Simulation summary

Nb4Ag3Al6Si3 (Pmm2) was studied in PET-OMat-S (machine-learned potential), where its volume of the unit cell (Z = 1) equals 260.2 Å³ and its volume per atom equals 16.26 Å³.

FeGe2 (I4/mcm) was studied in HSEsol, where its cell volume V equals 172.6 Å³ and its number of atoms in the cell equals 12.

Within PBEsol, TiSiC2 (R3m) is found to have a volume of the conventional unit cell (hexagonal axes, Z = 3) of 139.1 Å³.

HfNb2TiO8 (Cmm2) was studied in MACE-MPA-0 (machine-learned potential), where its volume of the conventional unit cell equals 289.4 Å³ and its number of atoms in the cell equals 24.

Ag3Al5 (P2/m) was studied in r²SCAN, where its volume of the conventional unit cell (8 atoms) equals 131.2 Å³ and its volume per atom equals 16.40 Å³.

GeSi3 (P3m1) was studied in PBE, where its unit cell volume equals 84.52 Å³ and its number of formula units Z equals 1.

Sc2InAlN4 (Cmmm) was studied in AM05, where its volume of the unit cell equals 173.5 Å³ and its number of formula units Z equals 2.

Ca3B2N4 (Pm-3m) was studied in r²SCAN, where its unit cell volume (Z = 3) equals 380.7 Å³.